DFT results

## HfNb3C2N2 [Pmmm]
PET-MAD-S 1.6 (machine-learned potential) results
incompressibility: 256 GPa

## BaMgGa3 [I-4m2]
r²SCAN results
incompressibility: 47 GPa